DFT results

BiMgBaF [#129]; HSE06 + SOC; thermopower of the undoped material at 600 K assuming DOS-proportional scattering: -355 μV/K; thermopower of the undoped material at 900 K assuming DOS-proportional scattering: -230 μV/K
ScTlSe₂ [#166]; HSE06 + SOC; thermopower of the undoped material at 600 K assuming DOS-proportional scattering: 739 μV/K; thermopower of the undoped material at 900 K assuming DOS-proportional scattering: 499 μV/K
ordered In₀.₈₇₅Al₀.₁₂₅As [#216]; HSE06 + SOC; thermopower of the undoped material at 600 K assuming DOS-proportional scattering: -489 μV/K; thermopower of the undoped material at 900 K assuming DOS-proportional scattering: -312 μV/K
ordered AgInTe₀.₅S₁.₅ [#5]; HSE06 + SOC; thermopower of the undoped material at 900 K assuming DOS-proportional scattering: -714 μV/K
Sr2Sb2O2S3 [C2/m]; r2SCAN + SOC; thermopower of the undoped material at 600 K assuming DOS-proportional scattering: 96 μV/K; thermopower of the undoped material at 900 K assuming DOS-proportional scattering: 137 μV/K
CuBiO₂ [#11]; r2SCAN + SOC (remark: The undoped crystal's own electrons and holes change the coefficient by 10 μV/K or more up to 10¹⁹ per cm³ at 900 K, and the second set's often at heavier doping and lower temperature too. Those values, of which some even have their sign reversed, hang on the gap, and on giving electrons and holes the same relaxation time. r2SCAN usually makes a gap too narrow. HSE06 gives these bands a gap of 1.75 eV); thermopower of the undoped material at 600 K assuming DOS-proportional scattering: -788 μV/K; thermopower of the undoped material at 900 K assuming DOS-proportional scattering: -523 μV/K
NdTeCl [P4/nmm]; r2SCAN + SOC (remark: The undoped crystal's own electrons and holes change the coefficient by 10 μV/K or more up to 10¹⁸ per cm³ at 600 K and up to 10¹⁹ at 900 K, and the second set's often at heavier doping and lower temperature too. Those values hang on the gap, and on giving electrons and holes the same relaxation time. r2SCAN usually makes a gap too narrow. In the DFT code and without spin-orbit coupling, HSE06 gives these bands a gap of 1.00 eV); thermopower of the undoped material at 300 K assuming DOS-proportional scattering: -60 μV/K; thermopower of the undoped material at 600 K assuming DOS-proportional scattering: -135 μV/K; thermopower of the undoped material at 900 K assuming DOS-proportional scattering: -158 μV/K
BiIrS [P213]; r2SCAN + SOC (remark: The undoped crystal's own electrons and holes change the coefficient by 10 μV/K or more up to 10¹⁹ per cm³ at 900 K, and the second set's often at heavier doping and lower temperature too. Those values hang on the gap, and on giving electrons and holes the same relaxation time. r2SCAN usually makes a gap too narrow. HSE06 gives these bands a gap of 1.20 eV); thermopower of the undoped material at 600 K assuming DOS-proportional scattering: 168 μV/K; thermopower of the undoped material at 900 K assuming DOS-proportional scattering: 155 μV/K
AlCuTeS [#24]; r2SCAN + SOC (remark: The undoped crystal's own electrons and holes change the coefficient by 10 μV/K or more up to 10¹⁸ per cm³ at 900 K, and the second set's often at heavier doping and lower temperature too. Those values hang on the gap, and on giving electrons and holes the same relaxation time. r2SCAN usually makes a gap too narrow. HSE06 gives these bands a gap of 1.65 eV); thermopower of the undoped material at 600 K assuming DOS-proportional scattering: -918 μV/K; thermopower of the undoped material at 900 K assuming DOS-proportional scattering: -620 μV/K
TiBi₃Ag₃S₈ [#166]; r2SCAN + SOC (remark: The undoped crystal's own electrons and holes change the coefficient by 10 μV/K or more up to 10¹⁸ per cm³ at 600 K and up to 10¹⁹ at 900 K, and the second set's often at heavier doping and lower temperature too. Those values hang on the gap, and on giving electrons and holes the same relaxation time. r2SCAN usually makes a gap too narrow. HSE06 gives these bands a gap of 0.89 eV); thermopower of the undoped material at 300 K assuming DOS-proportional scattering: 895 μV/K; thermopower of the undoped material at 600 K assuming DOS-proportional scattering: 440 μV/K; thermopower of the undoped material at 900 K assuming DOS-proportional scattering: 294 μV/K
ordered GeTe₀.₅Se₀.₅ [#26]; r2SCAN + SOC (remark: The undoped crystal's own electrons and holes change the coefficient by 10 μV/K or more up to 10¹⁹ per cm³ at 600 K and up to 10²⁰ at 900 K, and the second set's often at heavier doping and lower temperature too. Those values hang on the gap, and on giving electrons and holes the same relaxation time. r2SCAN usually makes a gap too narrow. HSE06 gives these bands a gap of 0.36 eV); thermopower of the undoped material at 600 K assuming DOS-proportional scattering: -44 μV/K; thermopower of the undoped material at 900 K assuming DOS-proportional scattering: -45 μV/K
Sr2SnSe3 [Immm]; r2SCAN + SOC; thermopower of the undoped material at 900 K assuming DOS-proportional scattering: -614 μV/K
SnLi₂S₃ [#15]; r2SCAN + SOC; thermopower of the undoped material at 900 K assuming DOS-proportional scattering: -810 μV/K
ordered CuGa₀.₅Al₀.₅Te₂ [#121]; HSE06 + SOC; thermopower of the undoped material at 600 K assuming DOS-proportional scattering: -508 μV/K; thermopower of the undoped material at 900 K assuming DOS-proportional scattering: -367 μV/K
MgCu₂SiTeSe₃ [#8]; HSE06 + SOC; thermopower of the undoped material at 900 K assuming DOS-proportional scattering: -930 μV/K
BaLaCuTe2Se [Cmcm]; r2SCAN + SOC (remark: The undoped crystal's own electrons and holes change the coefficient by 10 μV/K or more up to 10¹⁸ per cm³ at 900 K, and the second set's often at heavier doping and lower temperature too. Those values hang on the gap, and on giving electrons and holes the same relaxation time. r2SCAN usually makes a gap too narrow. HSE06 gives these bands a gap of 1.22 eV); thermopower of the undoped material at 600 K assuming DOS-proportional scattering: -474 μV/K; thermopower of the undoped material at 900 K assuming DOS-proportional scattering: -411 μV/K
TlNaO₂ [#166]; r2SCAN + SOC (remark: The undoped crystal's own electrons and holes change the coefficient by 10 μV/K or more up to 10¹⁹ per cm³ at 900 K, and the second set's often at heavier doping and lower temperature too. Those values hang on the gap, and on giving electrons and holes the same relaxation time. r2SCAN usually makes a gap too narrow. HSE06 gives these bands a gap of 1.80 eV); thermopower of the undoped material at 600 K assuming DOS-proportional scattering: -814 μV/K; thermopower of the undoped material at 900 K assuming DOS-proportional scattering: -517 μV/K
In₄CdSb₄Se [#160]; HSE06 + SOC; thermopower of the undoped material at 300 K assuming DOS-proportional scattering: -165 μV/K; thermopower of the undoped material at 600 K assuming DOS-proportional scattering: -96 μV/K; thermopower of the undoped material at 900 K assuming DOS-proportional scattering: -73 μV/K
vacancy-ordered double perovskite rubidium hexabromopalladate(IV); r2SCAN + SOC (remark: The undoped crystal's own electrons and holes change the coefficient by 10 μV/K or more up to 10¹⁹ per cm³ at 600 K and up to 10²⁰ at 900 K, and the second set's often at heavier doping and lower temperature too. Those values, of which some even have their sign reversed, hang on the gap, and on giving electrons and holes the same relaxation time. r2SCAN usually makes a gap too narrow. HSE06 gives these bands a gap of 1.22 eV); thermopower of the undoped material at 300 K assuming DOS-proportional scattering: -833 μV/K; thermopower of the undoped material at 600 K assuming DOS-proportional scattering: -454 μV/K; thermopower of the undoped material at 900 K assuming DOS-proportional scattering: -316 μV/K
ordered ZnTe₀.₁₂₅Se₀.₈₇₅ [#216]; r2SCAN + SOC; thermopower of the undoped material at 900 K assuming DOS-proportional scattering: -801 μV/K
zincblende indium monophosphide [#216]; HSE06 + SOC; thermopower of the undoped material at 900 K assuming DOS-proportional scattering: -759 μV/K
stannite Cu2HgSiTe4 [I-42m]; HSE06 + SOC; thermopower of the undoped material at 600 K assuming DOS-proportional scattering: -456 μV/K; thermopower of the undoped material at 900 K assuming DOS-proportional scattering: -325 μV/K
Hf2Pt2AlSb [I-42d]; HSE06 + SOC; thermopower of the undoped material at 600 K assuming DOS-proportional scattering: -565 μV/K; thermopower of the undoped material at 900 K assuming DOS-proportional scattering: -356 μV/K
Cd₂P₃I [#15]; HSE06 + SOC; thermopower of the undoped material at 900 K assuming DOS-proportional scattering: -937 μV/K
dipotassium triselenide [#36]; r2SCAN + SOC (remark: The undoped crystal's own electrons and holes change the coefficient by 10 μV/K or more up to 10¹⁹ per cm³ at 900 K, and the second set's often at heavier doping and lower temperature too. Those values, of which some even have their sign reversed, hang on the gap, and on giving electrons and holes the same relaxation time. r2SCAN usually makes a gap too narrow. HSE06 gives these bands a gap of 1.49 eV); thermopower of the undoped material at 600 K assuming DOS-proportional scattering: -803 μV/K; thermopower of the undoped material at 900 K assuming DOS-proportional scattering: -563 μV/K
zinc telluride [#181]; HSE06 + SOC; thermopower of the undoped material at 900 K assuming DOS-proportional scattering: -505 μV/K
CuPt-ordered GaAlAs2 [R3m]; r2SCAN + SOC; thermopower of the undoped material at 900 K assuming DOS-proportional scattering: -682 μV/K
AlIn₂As₃ [#119]; HSE06 + SOC; thermopower of the undoped material at 600 K assuming DOS-proportional scattering: -867 μV/K; thermopower of the undoped material at 900 K assuming DOS-proportional scattering: -574 μV/K